First-principles data

1. Y5Rh4Ge10 (space group P4/mbm): r2SCAN mean Bader basin volume (Y) 15.5 Å³, mean Bader basin volume (Rh) 20.2 Å³, mean Bader basin volume (Ge) 20.4 Å³
2. NbCd3 (space group Pm-3m): r2SCAN mean Bader basin volume (Nb) 18.1 Å³, mean Bader basin volume (Cd) 19.9 Å³